First-principles data

Task: estimate the MACE-MPA-0 (machine-learned potential) result for PdRuCo₂Si₈ [Pmm2, No. 25].
Answer: unit cell volume 170.9 Å³ and number of atoms in the cell 12